crystal, space group, system, method, result
(1 1 0) orthorhombic Hf-Zn-Ga compound Hf2Zn2Ga surface, #65, t_film = 12.0 Å, HSE06, work function Φ 3.72 eV
Mg3Pd2PtIn3, P-62m, -, r²SCAN, ρλ product along the least favorable axis 16.9 ×10⁻¹⁶ Ω m²
trigonal HgGaSeBr, #156, -, r²SCAN+rVV10 shifted to the HSE06 gap, n(0) 2.50; ion-clamped dielectric constant 6.26; refractive index at a wavelength of 589 nm 2.82; long-wavelength Δn 0.013; optical birefringence at 589 nm 0.010; absorption threshold for vertical transitions at α = 1 μm⁻¹ 2.38 eV
Be–Ge(110) interface, -, -, r²SCAN with HSE06 band edges, n-type barrier height 0.34 eV; p-type barrier height 0.32 eV
ScCrRu4Ga2, P4/mmm, -, r²SCAN, Cr–Ru nearest-neighbor distance 2.57 Å; Ru–Ga nearest-neighbor distance 2.57 Å; Sc–Ru nearest-neighbor distance 2.69 Å
monoclinic Na4MgSi2Se6, #5, -, r²SCAN, elastic stiffness constant C44 17.1 GPa; elastic stiffness constant C55 22.3 GPa; elastic stiffness constant C66 20.3 GPa; elastic stiffness constant C15 -0.7 GPa; elastic stiffness constant C25 2.9 GPa; elastic stiffness constant C35 -0.2 GPa
orthorhombic Sr5Al2Sb6 (strontium aluminum antimonide), #62, "Sn_{Sb}, Wyck. 4c, x/a = 0.5, y/b = 0.25, z/c = 0.91", r²SCAN+rVV10 with HSE06 band edges, 0–0 transition energy for electron capture starting from charge state 0 1.01 eV; relaxation energy for electron capture in charge state 0 0.18 eV; average phonon energy for electron capture in charge state 0 16 meV; lower bound on the Huang–Rhys factor S for electron capture in charge state 0 10.7; classical electron capture barrier for charge state 0 0.98 eV; PL peak position for radiative electron capture by the 0 charge state 0.83 eV
tetragonal YIr2Si2 (yttrium iridium silicide), #129, -, r²SCAN, frequency of the highest phonon mode 463 cm⁻¹; average phonon frequency 209 cm⁻¹; Debye temperature from the first moment of the phonon density of states 402 K; largest phonon DOS gap 123 cm⁻¹; E_ZPE 39.0 meV atom⁻¹; heat capacity per unit mass at constant volume and 298 K 0.212 J/(g K)
orthorhombic Ba3Al2Sb4 (barium aluminum antimonide), #62, -, r²SCAN+rVV10, mh* along a 0.47 mₑ; hole effective mass along the c axis 0.69 mₑ; hole effective mass along the b axis 1.2 mₑ
monoclinic Sr-Ca-Ag compound Sr2Ca3Ag2, #12, -, r²SCAN, daylight transmission at 10 nm thickness 58 %; hyperbolic window width 0.00 eV; average interband ε₂ between 800 and 2500 nm 29
rhombohedral YBiO3 (yttrium bismuth oxide), #148, -, SevenNet-l3i5 (machine-learned potential), formation energy per atom -2.34 eV per atom
MnB4, P21/c, -, LDA, magnetic moment per atom 0.00 Bohr magnetons per atom